We ran DFT (r2SCAN) on Cs2Pd(N3)4 (P21/c) and found that its V/N is 18.6 Å^3/atom.
When Se substituting for W in BaWO4 (C2/c) (1 in 4) is calculated with DD-RSH-CAM, the calculated widest DOS gap near the Fermi level E_F is 8.549 eV and the calculated HOMO-LUMO gap is 8.549 eV.
We ran DFT (r2SCAN) on Ca on Hf's site next to Y on Hf's site in monoclinic HfO2 (P21/c) (remark: the host may rearrange around Ca_Hf–Y_Hf(-1)) and found that its ε(-3/-1) − E_v is 0.83 eV.
When Ca2SeTe (P4/mmm, No. 123) is calculated with AFQMC, the cohesive energy per atom is 4.171 eV per atom.
We ran r²SCAN+U on La6PuO12 (R-3, No. 148) and found that its μ_Pu is 2.18 μ_B.
When La2CoF8 (C2/m) is calculated with r²SCAN+U, the ΔE_hull is 78 meV/atom and the ρ is 4.83 g/cc.
When Bi9I2 (P21/m) is calculated with r²SCAN+rVV10, the real relative permittivity (n² − k²) at 633 nm is 18 and the imaginary relative permittivity (2nk) at 633 nm is 26.
When amorphous Ti48Zr29Si23 oxide is calculated with r²SCAN+rVV10 (remark: a learned potential made the glass), the phonon heat capacity C_v(100 K) in the harmonic approximation is 0.223 kJ/(kg K), the phonon heat capacity C_v(150 K) in the harmonic approximation is 0.353 kJ/(kg K), the phonon heat capacity C_v(200 K) in the harmonic approximation is 0.456 kJ/(kg K), the phonon heat capacity C_v(250 K) in the harmonic approximation is 0.536 kJ/(kg K), the phonon heat capacity C_v(300 K) in the harmonic approximation is 0.598 kJ/(kg K) and the phonon heat capacity C_v(400 K) in the harmonic approximation is 0.681 kJ/(kg K).